r²SCAN+U+rVV10 shifted to the HSE06 gap run on Rb3PbMn2Br9 [#164] finished: direct optical absorption onset E_onset at 1 μm⁻¹ = 4.03 eV, calculated absorption onset relative to the band gap = 0.42 eV, direct optical absorption onset E_onset at 10 μm⁻¹ = 4.16 eV, direct absorption coefficient at 589 nm = 0.00 per μm, maximum theoretical PV efficiency for a 0.5-micrometer-thick absorber (direct absorption only) = 0.0 %
r²SCAN shifted to the HSE06 gap run on KGaH3BP2O10 [#15] finished: direct optical absorption onset E_onset at 1 μm⁻¹ = 7.66 eV, calculated absorption onset relative to the band gap = 0.53 eV, direct optical absorption onset E_onset at 10 μm⁻¹ = 8.64 eV, direct absorption coefficient at 589 nm = 0.00 per μm, maximum theoretical PV efficiency for a 0.5-micrometer-thick absorber (direct absorption only) = 0.0 %
r²SCAN+rVV10 shifted to the HSE06 gap run on Cs3Gd2Cl9 [P-3m1] finished: direct optical absorption onset E_onset at 1 μm⁻¹ = 6.02 eV, calculated absorption onset relative to the band gap = 0.16 eV, direct optical absorption onset E_onset at 10 μm⁻¹ = 6.90 eV, direct absorption coefficient at 589 nm = 0.00 per μm, maximum theoretical PV efficiency for a 0.5-micrometer-thick absorber (direct absorption only) = 0.0 %
r²SCAN+rVV10 shifted to the HSE06 gap run on CsRb2H3 [#164] finished: direct optical absorption onset E_onset at 1 μm⁻¹ = 3.57 eV, calculated absorption onset relative to the band gap = 0.03 eV, direct optical absorption onset E_onset at 10 μm⁻¹ = 3.94 eV, direct absorption coefficient at 589 nm = 0.00 per μm, maximum theoretical PV efficiency for a 0.5-micrometer-thick absorber (direct absorption only) = 1.0 %
r²SCAN+rVV10 shifted to the HSE06 gap run on CsCaPmBr6 [#163] (remark: 4f levels left out) finished: direct optical absorption onset E_onset at 1 μm⁻¹ = 5.75 eV, calculated absorption onset relative to the band gap = 0.02 eV, direct optical absorption onset E_onset at 10 μm⁻¹ = 5.82 eV, direct absorption coefficient at 589 nm = 0.00 per μm, maximum theoretical PV efficiency for a 0.5-micrometer-thick absorber (direct absorption only) = 0.0 %
r²SCAN+rVV10 shifted to the HSE06 gap run on NaSn2Cl5 [#58] finished: direct optical absorption onset E_onset at 1 μm⁻¹ = 3.93 eV, calculated absorption onset relative to the band gap = 0.19 eV, direct optical absorption onset E_onset at 10 μm⁻¹ = 4.18 eV, direct absorption coefficient at 589 nm = 0.00 per μm, maximum theoretical PV efficiency for a 0.5-micrometer-thick absorber (direct absorption only) = 0.2 %
r²SCAN shifted to the HSE06 gap run on La2O2(CO3) [Ama2] finished: direct optical absorption onset E_onset at 1 μm⁻¹ = 5.92 eV, calculated absorption onset relative to the band gap = 0.43 eV, direct optical absorption onset E_onset at 10 μm⁻¹ = 6.56 eV, direct absorption coefficient at 589 nm = 0.00 per μm, maximum theoretical PV efficiency for a 0.5-micrometer-thick absorber (direct absorption only) = 0.0 %
r²SCAN+rVV10 shifted to the HSE06 gap run on C4H2ClN3O2 [#33] finished: direct optical absorption onset E_onset at 1 μm⁻¹ = 4.03 eV, calculated absorption onset relative to the band gap = 0.06 eV, direct optical absorption onset E_onset at 10 μm⁻¹ = 4.07 eV, direct absorption coefficient at 589 nm = 0.00 per μm, maximum theoretical PV efficiency for a 0.5-micrometer-thick absorber (direct absorption only) = 0.0 %
r²SCAN+rVV10 shifted to the HSE06 gap run on Cs5Br4F [#79] finished: direct optical absorption onset E_onset at 1 μm⁻¹ = 5.54 eV, calculated absorption onset relative to the band gap = 0.04 eV, direct optical absorption onset E_onset at 10 μm⁻¹ = 6.19 eV, direct absorption coefficient at 589 nm = 0.00 per μm, maximum theoretical PV efficiency for a 0.5-micrometer-thick absorber (direct absorption only) = 0.0 %
r²SCAN+U+rVV10 shifted to the HSE06 gap run on MnSbO4 [#65] finished: direct optical absorption onset E_onset at 1 μm⁻¹ = 3.45 eV, calculated absorption onset relative to the band gap = 0.08 eV, direct absorption coefficient at 589 nm = 0.00 per μm, maximum theoretical PV efficiency for a 0.5-micrometer-thick absorber (direct absorption only) = 1.4 %
r²SCAN shifted to the HSE06 gap + spin-orbit coupling run on BiGa2BO6 [#15] finished: direct optical absorption onset E_onset at 1 μm⁻¹ = 4.23 eV, calculated absorption onset relative to the band gap = 0.29 eV, direct optical absorption onset E_onset at 10 μm⁻¹ = 4.44 eV, direct absorption coefficient at 589 nm = 0.00 per μm, maximum theoretical PV efficiency for a 0.5-micrometer-thick absorber (direct absorption only) = 0.0 %
r²SCAN+U shifted to the HSE06 gap run on Na2CuVF7 [#62] finished: direct optical absorption onset E_onset at 1 μm⁻¹ = 3.17 eV, calculated absorption onset relative to the band gap = 0.18 eV, direct optical absorption onset E_onset at 10 μm⁻¹ = 3.30 eV, direct absorption coefficient at 589 nm = 0.00 per μm, maximum theoretical PV efficiency for a 0.5-micrometer-thick absorber (direct absorption only) = 3.1 %
r²SCAN+rVV10 shifted to the HSE06 gap run on Cs6H4S [Cmcm] finished: direct optical absorption onset E_onset at 1 μm⁻¹ = 3.40 eV, calculated absorption onset relative to the band gap = 0.04 eV, direct optical absorption onset E_onset at 10 μm⁻¹ = 3.77 eV, direct absorption coefficient at 589 nm = 0.00 per μm, maximum theoretical PV efficiency for a 0.5-micrometer-thick absorber (direct absorption only) = 1.7 %
r²SCAN shifted to the HSE06 gap run on BaZr(BO3)2 [#148] finished: direct optical absorption onset E_onset at 1 μm⁻¹ = 6.50 eV, calculated absorption onset relative to the band gap = 0.45 eV, direct optical absorption onset E_onset at 10 μm⁻¹ = 6.67 eV, direct absorption coefficient at 589 nm = 0.00 per μm, maximum theoretical PV efficiency for a 0.5-micrometer-thick absorber (direct absorption only) = 0.0 %
r²SCAN+rVV10 shifted to the HSE06 gap run on RbTcHCl6 [#1] finished: direct optical absorption onset E_onset at 1 μm⁻¹ = 2.95 eV, calculated absorption onset relative to the band gap = 0.08 eV, direct optical absorption onset E_onset at 10 μm⁻¹ = 3.85 eV, direct absorption coefficient at 589 nm = 0.00 per μm, maximum theoretical PV efficiency for a 0.5-micrometer-thick absorber (direct absorption only) = 5.0 %
r²SCAN+U shifted to the HSE06 gap run on BaZnCoF6 [#15] finished: direct optical absorption onset E_onset at 1 μm⁻¹ = 6.79 eV, calculated absorption onset relative to the band gap = 1.76 eV, direct optical absorption onset E_onset at 10 μm⁻¹ = 7.96 eV, direct absorption coefficient at 589 nm = 0.00 per μm, maximum theoretical PV efficiency for a 0.5-micrometer-thick absorber (direct absorption only) = 0.0 %
r²SCAN shifted to the HSE06 gap run on K3TaF8 [#186] finished: direct optical absorption onset E_onset at 1 μm⁻¹ = 6.41 eV, calculated absorption onset relative to the band gap = 0.52 eV, direct optical absorption onset E_onset at 10 μm⁻¹ = 8.75 eV, direct absorption coefficient at 589 nm = 0.00 per μm, maximum theoretical PV efficiency for a 0.5-micrometer-thick absorber (direct absorption only) = 0.0 %
r²SCAN shifted to the HSE06 gap run on LiY2AgS4 [#10] finished: direct optical absorption onset E_onset at 1 μm⁻¹ = 3.29 eV, calculated absorption onset relative to the band gap = 0.62 eV, direct optical absorption onset E_onset at 10 μm⁻¹ = 3.66 eV, direct absorption coefficient at 589 nm = 0.00 per μm, maximum theoretical PV efficiency for a 0.5-micrometer-thick absorber (direct absorption only) = 1.9 %
r²SCAN+rVV10 shifted to the HSE06 gap run on CuGaI2Br2 [#1] finished: direct optical absorption onset E_onset at 1 μm⁻¹ = 3.21 eV, calculated absorption onset relative to the band gap = 0.06 eV, direct optical absorption onset E_onset at 10 μm⁻¹ = 3.51 eV, direct absorption coefficient at 589 nm = 0.00 per μm, maximum theoretical PV efficiency for a 0.5-micrometer-thick absorber (direct absorption only) = 2.8 %
r²SCAN shifted to the HSE06 gap run on PrPS4 [#142] (remark: 4f levels left out) finished: direct optical absorption onset E_onset at 1 μm⁻¹ = 3.36 eV, calculated absorption onset relative to the band gap = 0.03 eV, direct optical absorption onset E_onset at 10 μm⁻¹ = 4.08 eV, direct absorption coefficient at 589 nm = 0.00 per μm, maximum theoretical PV efficiency for a 0.5-micrometer-thick absorber (direct absorption only) = 1.8 %
r²SCAN+rVV10 shifted to the HSE06 gap run on C8H4Br6 [#15] finished: direct optical absorption onset E_onset at 1 μm⁻¹ = 4.16 eV, calculated absorption onset relative to the band gap = 0.15 eV, direct optical absorption onset E_onset at 10 μm⁻¹ = 4.33 eV, direct absorption coefficient at 589 nm = 0.00 per μm, maximum theoretical PV efficiency for a 0.5-micrometer-thick absorber (direct absorption only) = 0.0 %
r²SCAN+rVV10 shifted to the HSE06 gap run on CsHg2InCl4 [#1] finished: direct optical absorption onset E_onset at 1 μm⁻¹ = 3.03 eV, calculated absorption onset relative to the band gap = 0.22 eV, direct optical absorption onset E_onset at 10 μm⁻¹ = 3.85 eV, direct absorption coefficient at 589 nm = 0.00 per μm, maximum theoretical PV efficiency for a 0.5-micrometer-thick absorber (direct absorption only) = 3.8 %
r²SCAN shifted to the HSE06 gap run on BaLaPuO6 [P-31c] finished: direct optical absorption onset E_onset at 1 μm⁻¹ = 3.28 eV, calculated absorption onset relative to the band gap = 0.02 eV, direct optical absorption onset E_onset at 10 μm⁻¹ = 3.65 eV, direct absorption coefficient at 589 nm = 0.00 per μm, maximum theoretical PV efficiency for a 0.5-micrometer-thick absorber (direct absorption only) = 2.3 %
r²SCAN shifted to the HSE06 gap run on RaNpO3 [Imma] finished: direct optical absorption onset E_onset at 1 μm⁻¹ = 3.85 eV, calculated absorption onset relative to the band gap = 0.21 eV, direct optical absorption onset E_onset at 10 μm⁻¹ = 4.91 eV, direct absorption coefficient at 589 nm = 0.00 per μm, maximum theoretical PV efficiency for a 0.5-micrometer-thick absorber (direct absorption only) = 0.2 %
r²SCAN shifted to the HSE06 gap run on SrZn(CO3)2 [#148] finished: direct optical absorption onset E_onset at 1 μm⁻¹ = 6.80 eV, calculated absorption onset relative to the band gap = 0.71 eV, direct optical absorption onset E_onset at 10 μm⁻¹ = 7.45 eV, direct absorption coefficient at 589 nm = 0.00 per μm, maximum theoretical PV efficiency for a 0.5-micrometer-thick absorber (direct absorption only) = 0.0 %
r²SCAN shifted to the HSE06 gap run on CsGaGeO4 [#173] finished: direct optical absorption onset E_onset at 1 μm⁻¹ = 5.67 eV, calculated absorption onset relative to the band gap = 0.49 eV, direct optical absorption onset E_onset at 10 μm⁻¹ = 6.09 eV, direct absorption coefficient at 589 nm = 0.00 per μm, maximum theoretical PV efficiency for a 0.5-micrometer-thick absorber (direct absorption only) = 0.0 %
r²SCAN shifted to the HSE06 gap run on Pb2Ti4O9F2 [C2/m] finished: direct optical absorption onset E_onset at 1 μm⁻¹ = 4.34 eV, calculated absorption onset relative to the band gap = 0.60 eV, direct optical absorption onset E_onset at 10 μm⁻¹ = 4.67 eV, direct absorption coefficient at 589 nm = 0.00 per μm, maximum theoretical PV efficiency for a 0.5-micrometer-thick absorber (direct absorption only) = 0.0 %
r²SCAN shifted to the HSE06 gap run on NaGaGe2O6 pyroxene finished: direct optical absorption onset E_onset at 1 μm⁻¹ = 5.14 eV, calculated absorption onset relative to the band gap = 0.34 eV, direct optical absorption onset E_onset at 10 μm⁻¹ = 5.84 eV, direct absorption coefficient at 589 nm = 0.00 per μm, maximum theoretical PV efficiency for a 0.5-micrometer-thick absorber (direct absorption only) = 0.0 %
r²SCAN+rVV10 shifted to the HSE06 gap run on C18H14N2O3S [#2] finished: direct optical absorption onset E_onset at 1 μm⁻¹ = 3.13 eV, calculated absorption onset relative to the band gap = 0.22 eV, direct optical absorption onset E_onset at 10 μm⁻¹ = 3.16 eV, direct absorption coefficient at 589 nm = 0.00 per μm, maximum theoretical PV efficiency for a 0.5-micrometer-thick absorber (direct absorption only) = 3.7 %
r²SCAN shifted to the HSE06 gap run on Tl2Pd3(P2O7)2 [#74] finished: direct optical absorption onset E_onset at 1 μm⁻¹ = 3.67 eV, calculated absorption onset relative to the band gap = 0.28 eV, direct optical absorption onset E_onset at 10 μm⁻¹ = 4.10 eV, direct absorption coefficient at 589 nm = 0.00 per μm, maximum theoretical PV efficiency for a 0.5-micrometer-thick absorber (direct absorption only) = 0.9 %
r²SCAN+rVV10 shifted to the HSE06 gap run on CmH2Br [#166] finished: direct optical absorption onset E_onset at 1 μm⁻¹ = 3.11 eV, calculated absorption onset relative to the band gap = 0.46 eV, direct optical absorption onset E_onset at 10 μm⁻¹ = 3.85 eV, direct absorption coefficient at 589 nm = 0.00 per μm, maximum theoretical PV efficiency for a 0.5-micrometer-thick absorber (direct absorption only) = 2.9 %
r²SCAN shifted to the HSE06 gap run on K2Al2O(PO4)2 [#2] finished: direct optical absorption onset E_onset at 1 μm⁻¹ = 7.53 eV, calculated absorption onset relative to the band gap = 0.88 eV, direct optical absorption onset E_onset at 10 μm⁻¹ = 8.69 eV, direct absorption coefficient at 589 nm = 0.00 per μm, maximum theoretical PV efficiency for a 0.5-micrometer-thick absorber (direct absorption only) = 0.0 %